* Co7V (Fm-3m): r2SCAN meta-GGA volume of the unit cell 352.6 Å³, number of formula units Z 4
* ZnNa3F6 (C2/m): vdW-DF-C09 volume of the unit cell 257.9 Å³, number of atoms in the cell 20
* IrCuSrGe2 (I-4m2): WC volume of the unit cell 186.7 Å³, number of formula units Z 2
* IrCr2Se5 (C2/c): r²SCAN+rVV10 volume of the unit cell (Z = 4) 619.5 Å³
* RhNaRb2I4Br2 (C2/m): DFT (PBEsol) volume of the unit cell 744.8 Å³, number of atoms in the cell 20
* Ga2La2O2Se3S (Pmc21): r2SCAN meta-GGA volume of the unit cell 400.7 Å³, number of atoms in the cell 20, volume per atom 20.03 Å³
* bcc In: PET-OMAD-S (machine-learned potential) volume of the unit cell 51.67 Å³, number of atoms in the cell 2, volume per atom 25.83 Å³
* SnPb3S4 (Cmmm): MACE-MPA-0 (machine-learned potential) volume of the unit cell (16 atoms) 427.5 Å³
* chalcopyrite SnCdP2: PET-OMAD-S (machine-learned potential) volume of the unit cell (Z = 4) 400.8 Å³
* Pt2Au (Fmmm): DFT (PBEsol) volume of the unit cell (12 atoms) 188.0 Å³
* PtN2 (Pa-3): PET-MAD-S 1.6 (machine-learned potential) volume of the unit cell (Z = 4) 112.4 Å³
* ZnTiN2 (P3m1): PET-OMAD-S (machine-learned potential) volume of the unit cell (4 atoms) 41.78 Å³
* Ga4PAs3 (I-42m): WC volume of the unit cell 358.1 Å³, number of formula units Z 2
* Pd7Nb (Fmmm): DFT (PBEsol) volume of the unit cell 473.0 Å³, number of formula units Z 4
* In4PSb3 (Amm2): WC volume of the unit cell 523.5 Å³, number of formula units Z 2
* Y4Ag3AuTe2 (Imm2): DFT (PBEsol) volume of the unit cell (20 atoms) 511.4 Å³, volume per atom 25.57 Å³
* AuScGe (P42/mmc): DFT (PBEsol) volume of the unit cell 124.2 Å³, number of atoms in the cell 6, volume per atom 20.70 Å³
* Sc2TeSeH2 (P-6m2): r2SCAN meta-GGA volume of the unit cell (Z = 1) 91.60 Å³, volume per atom 15.27 Å³
* IrZrLiSi (F-43m): DFT (PBEsol) volume of the unit cell 232.9 Å³, number of formula units Z 4
* AuMgBa2 (P4/mmm): HSE06 hybrid DFT volume of the unit cell (4 atoms) 148.0 Å³
* AlZnRh2 (Fm-3m): rSCAN volume of the unit cell 213.0 Å³, number of formula units Z 4, volume per atom 13.31 Å³
* α-Sc: DFT (PBE) volume of the unit cell (2 atoms) 49.32 Å³
* BiZnAu (R-3m): r²SCAN+rVV10 volume of the unit cell (hexagonal axes, Z = 6) 412.9 Å³, volume per atom 22.94 Å³
* Ga2In4AsP2Sb3 (P1): PET-MAD-S 1.6 (machine-learned potential) volume of the unit cell (12 atoms) 340.6 Å³, volume per atom 28.39 Å³